TmPaS4 (P2/m) by r²SCAN+rVV10 => NN Pa–S separation 2.60 Å, NN Tm–S separation 2.70 Å
GaZr₂Y₂Sb (#107) by r2SCAN => calculated VBM–CBM gap 0.00 eV
CaZn₂P₂ (101̄1) (P3̄m1) with a Sb₂Se₃ (100) (Pnma) overlayer by r²SCAN+rVV10 => separation work 0.37 J/m², smallest cross-interface atomic separation 2.52 Å, interface dipole 0.04 eV
CdMgSi₂SbP₃ (#1) by r2SCAN => average nearest-neighbor distance around Sb (CN = 4) 2.657 Å
Na2C6O4Br2·4H2O (P-1), holes by HSE06 + SOC => thermoelectric power (TEP) at 900 K with doping of 1e+18 per cubic centimetre 738 μV/K, thermoelectric power (TEP) at 900 K with doping of 1e+19 per cubic centimetre 540 μV/K, thermoelectric power (TEP) at 900 K with doping of 1e+20 per cubic centimetre 340 μV/K, thermoelectric power (TEP) at 900 K with doping of 1e+21 per cubic centimetre 134 μV/K
monolayer α-In2Se3 (octahedral In down) on Zn(0001) by r²SCAN+rVV10 with HSE06 band edges (remark: this method failed a lab check: a barrier's change between two contacts, against spectra) => electron injection barrier -0.531 eV, hole injection barrier 2.07 eV
In₇Si₂ (#12) by r2SCAN => calculated VBM–CBM gap 0.00 eV
Mn3Nb6O11 (P-3m1), start: r²SCAN by G₀W₀@r²SCAN => r2SCAN+G0W0 band gap 1.15 eV, spin-conserving E_g^dir (G0W0/r²SCAN) 1.52 eV, CBM spin splitting (G0W0, r²SCAN starting point) 0.00 eV, exchange splitting of the valence band maximum from G₀W₀ on top of r²SCAN 0.00 eV
Ga₃Ni₂Co (#123), at 2 gigapascals by HSE06 => lowest zone-center optical phonon frequency (negative if imaginary) 107.8 cm-1
Al₂Fe₃B₂ (#10), double counting: fixed, bands: r2scan, kelvin: 600 by r²SCAN+DMFT at 600 K with a fixed double counting, paramagnetic, with an assumed rate for phonons => ρ(T = 600 K) calculated within DMFT 205 uOhm cm
ZnCu₂SiTeS₃ (#31) by HSE06 => calculated VBM–CBM gap 1.84 eV
Ti₂Hf₂Te₃Se₃ (#2), periodic 2/2 multilayer by HSE06 => calculated VBM–CBM gap 0.00 eV
Au₄Pd₃Sr₂ (#69) by HSE06 => calculated VBM–CBM gap 0.00 eV
C18H12AuS12 (P-1) by r²SCAN+rVV10 => real part of the dielectric function at 633 nm 4.7, imaginary permittivity ε″ at 633 nm 0.27
Li₂MgSiTe₄ (#121) by HSE06 => theoretical density 3.968 g/cm³, ⟨d_NN⟩ 2.610 Å, cell parameter a 6.188 Å, c-axis length 12.60 Å, ⟨d⟩ from the Te site to its 4 NNs 2.701 Å
Fe3F8·2H2O (P-1) by r²SCAN+U => band-gap shift per unit pressure -40.2 meV/GPa, calculated change in band gap per unit volumetric strain 1.89 eV, calculated hydrostatic deformation potential of the lowest direct gap (dE/d ln V) 1.78 eV, logarithmic volume derivative of the magnetic moment 0.02, bulk modulus −V(∂P/∂V) 47.0 GPa